Simulation summary

Within HSE06 hybrid DFT, Zn<sub>4</sub>OTeS<sub>2</sub> (space group P-42m) (remark: doubtful: it includes the strain energy of another functional's geometry) is found to have a formation energy referenced to the P-43m phases of Zn<sub>4</sub>OS<sub>3</sub> and Zn<sub>4</sub>OTe<sub>3</sub> of 48.29 meV/atom.